Calculated properties

r2SCAN+rVV10 gives C₁₉H₁₆N₂O (P1̄, no. 2) a N 2p electron count per atom (filled states) of 3.4 and an occupied N 2p band center relative to the valence band maximum of -4.73 eV. the study of a defect (r2SCAN, against HSE06's band edges, with one trapped carrier's self-interaction removed) predicts that interstitial Na in Zn3Mo2O9 (P21/m) has a defect formation energy for a midgap Fermi level, minimized over the allowed atomic chemical potentials of 0.12 eV and a midgap interstitial formation energy E_form relative to the elemental phase of -2.33 eV. r2SCAN+rVV10 predicts that Ba2SrAl2As4 (C2/m) (at 300 K) has a median velocity of phonons carrying heat along the best-conducting direction of 1.4 km/s and a median lifetime of heat-carrying phonons along the direction of highest thermal conductivity of 9.5 ps. r2SCAN+rVV10 with HSE06 band edges gives a promethium-for-bismuth substitution in Bi₂O₂(TeO₃) (Aem2, no. 39) (Wyckoff position 8d at (0.11, 0.09, 0.47), chemical potential limit that minimizes the defect formation energy) a defect formation energy at the valence band maximum (q = +3) of -1.34 eV and a defect formation energy at the valence band maximum (q = 0) of -0.04 eV.